Mg5Pd4Sn(110) surface (space group P4/mmm), thickness t = 8.8 Å by BEEF-vdW (remark: doubtful: it includes the strain energy of another functional's geometry) => surface energy 0.95 J/m2
C2H2AgN3 (space group P-1) by r²SCAN+rVV10 => energy above hull 272 meV/atom, cohesive energy 4.58 eV/atom, density 3.18 g/cm³
Hg4Te2SeS (space group I-42m), mobile holes (h⁺) by r²SCAN with spin–orbit coupling (remark: The undoped crystal's own electrons and holes change the coefficient by 10 μV/K or more up to 10¹⁹ per cm³ at 300 K, up to 10²⁰ at 600 K and up to 10²⁰ at 900 K, and the second set's often at heavier doping and lower temperature too. Those values, of which some even have their sign reversed, hang on the gap, and on giving electrons and holes the same relaxation time. r2SCAN usually makes a gap too narrow. HSE06 gives these bands no gap) => highest power factor over relaxation time (300 K) 5.0 ×10¹⁰ W/(m K² s), highest power factor over relaxation time (600 K) 20 ×10¹⁰ W/(m K² s), highest power factor over relaxation time (900 K) 39 ×10¹⁰ W/(m K² s)
BaNiGa3 (space group Cmcm) by r2SCAN => plasma frequency 4.00 eV, rms Fermi velocity 4.99 ×10⁵ m/s, resistivity times mean free path 16.4 ×10⁻¹⁶ Ω m², lowest plasma frequency 3.53 eV, highest plasma frequency 4.43 eV, resistivity times mean free path along best axis 13.3 ×10⁻¹⁶ Ω m²
Fr2Se3 (space group Cmc2_1) by r²SCAN+rVV10 shifted to the HSE06 gap => calculated onset above band gap 0.14 eV, onset of direct absorption at 10 per μm 2.62 eV, direct absorption at 589 nm 5.3 per μm, efficiency of an ideal solar cell 0.5 μm thick by direct absorption 24.6 %
monolayer WSi2N4 stacked on monolayer SbI3 by r²SCAN+rVV10 => binding energy 13.85 meV/Å², spacing 3.536 Å, interface dipole -0.056 eV
CaSn2S5 (space group Pmmn), isolated sheet, 2 monolayers by rVV10 => cleavage energy 0.31 J/m2
ScAlTiO5 (space group Pnma) by r2SCAN => density 3.67 g/cm³, energy above competing phases 41 meV/atom, cohesive energy 6.76 eV/atom